r²SCAN run on monoclinic Pd4CuAl in C2/m finished: CIE L* = 82, a* value = 0.00, CIELAB yellow-blue coordinate b* = 7, CIELAB chroma = 7